Computed values

When rhombohedral CaCl6Rh (R-3m, #166) is calculated with DFT (PBEsol), the density ρ is 2.463 g/cc, the average nearest-neighbor distance is 2.364 angstrom and the lattice parameter c is 6.636 angstrom. When monoclinic AgInSeTe (Cc, #9) is calculated with MACE-MPA-0+D3(BJ) (machine-learned potential), the formation energy per atom is -0.29 eV/atom.